crystal & symmetry & theory & remark & magnetic moment per formula unit [μB] \\
\hline
Mo$_2$Re$_2$S$_3$Te$_5$ & P3m1 & vdW-DF-cx & - & 0.23 \\
BiNbO4 & Pnna & DFT-PBEsol & - & 0.00 \\
Nb4AlC2 & P63/mmc & DFT (r2SCAN) & - & 0.00 \\
PdGeF6 & R-3 & DFT-PBE & - & 0.00 \\
La$_3$PtAu$_2$As$_3$ & P$\bar{6}$m2 & DFT (r2SCAN) & - & 0.00 \\
Ni3As & I-4 & DFT-PBEsol & - & 0.00 \\
Be$_2$NbN$_3$ & P6$_1$22 & DFT (r2SCAN) & - & 0.00 \\
Ru$_3$Si & Pmma & DFT (r2SCAN) & - & 0.00 \\
Mn$_2$Ir$_2$Ni$_5$ & C2/m & LAK & another spin order may be lower & 13.08 \\
lithium aluminum molybdate (LiAlMo$_2$O$_8$) & P$\bar{1}$ & hybrid DFT (HSE06) & - & 0.00 \\
MnAu$_6$Zn & C2/m & DFT (r2SCAN) & - & 0.00 \\
CuCoCl$_3$Br & P1 & HSE12 & - & 4.00 \\
TlNi15CrSi7O32 & Cm & r²SCAN+U & the magnetic order is undecided & 1.00 \\
GaAlO$_3$ & R$\bar{3}$ & DFT (r2SCAN) & - & 0.00 \\
FeZn$_6$ & Fm$\bar{3}$m & DFT (r2SCAN) & other calculations of this phase find no net moment & 1.43 \\
CaGaO$_2$Cl & C2/m & r²SCAN+rVV10 & - & 0.00 \\
YMnO2(BO3) & P3 & r²SCAN+U & - & 0.00 \\
MgCr$_2$Se$_4$ & Fd$\bar{3}$m & r²SCAN+rVV10 & - & 6.00 \\
VFe5Sn2Ge2 & Cm & DFT (r2SCAN) & doubtful; another spin order may be lower & 10.04 \\
Fe$_2$MnPd & Fm$\bar{3}$m & WC & - & 9.45 \\
ReFe$_3$N & Pm$\bar{3}$m & WC & another spin order may be lower & 4.74 \\
CsTh$_3$N$_4$ & R$\bar{3}$m & r²SCAN+rVV10 & - & 0.00 \\
Sr$_2$BiUTe$_2$ & C2/m & DFT-PBE & - & 2.99 \\
RbBiTe2 & R-3m & r²SCAN+rVV10 & - & 0.00 \\